| crystal | symmetry | system | functional | remark | result |
|---|---|---|---|---|---|
| MgB2C2 | Cmce | C vacancy, site 8f at 0 0.08 0.77, in the growth that favours it most | r2SCAN with HSE06 band edges | further charges may be stable | E_f(q = +3, E_F = E_VBM) 1.80 eV; E_f(q = +2, E_F = E_VBM) 1.55 eV; E_f(q = +1, E_F = E_VBM) 2.47 eV; E_f(q = 0, E_F = E_VBM) 3.76 eV |
| GaScSr2S5 | Cmc2_1, No. 36 | missing S atom (v_S), Wyckoff site 4a, (x, y, z) = (0, 0.29, 0.02), atomic chemical potentials minimizing the defect formation energy | r2SCAN with HSE06 band edges | further charges may be stable | E_f(q = +2, E_F = E_VBM) -1.58 eV; E_f(q = +1, E_F = E_VBM) 0.48 eV; E_f(q = 0, E_F = E_VBM) 3.23 eV |
| Cu2SiS3 | Cmc2_1, No. 36 | S antisite on the Si site (S_Si), in the growth environment that most promotes this defect | r2SCAN with HSE06 band edges | - | E_f(q = -2, E_F = E_VBM) 6.42 eV |
| Rb2Se2 | P-62m | I on Se's site, site 4h at 1/3 2/3 0.2, in the growth that favours it most | r2SCAN+rVV10 with HSE06 band edges | further charges may be stable | E_f(q = +1, E_F = E_VBM) 0.63 eV; E_f(q = 0, E_F = E_VBM) 0.62 eV; E_f(q = -1, E_F = E_VBM) 1.70 eV |
| Sn7TiO16 | Immm, No. 71 | Sb substituting for Sn (Sb_Sn), 4j site at (0.5, 0, 0.38), most favorable growth conditions for the defect | r2SCAN with HSE06 band edges | further charges may be stable | E_f(q = +1, E_F = E_VBM) -2.94 eV; E_f(q = -1, E_F = E_VBM) 4.26 eV |
| Ga2BaSi2O8 | C2/c, No. 15 | Ga antisite on the Si site (Ga_Si), Wyckoff position 8f (0.14, 0.07, 0.9), at the chemical potential limit most favorable to the defect | r2SCAN with HSE06 band edges | - | E_f(q = 0, E_F = E_VBM) 2.07 eV; E_f(q = -1, E_F = E_VBM) 4.04 eV |
| xenotime ErPO4 | - | S substituting for O (S_O), in the growth environment that most promotes this defect | r2SCAN with HSE06 band edges | further charges may be stable | E_f(q = -2, E_F = E_VBM) 14.59 eV |
| ZrBaO3 | I4/mcm, No. 140 | missing O atom (v_O), Wyckoff site 4a, (x, y, z) = (0, 0, 0.25), atomic chemical potentials minimizing the defect formation energy | r2SCAN with HSE06 band edges | further charges may be stable | E_f(q = +2, E_F = E_VBM) -6.59 eV; E_f(q = +1, E_F = E_VBM) -3.19 eV; E_f(q = 0, E_F = E_VBM) 1.06 eV |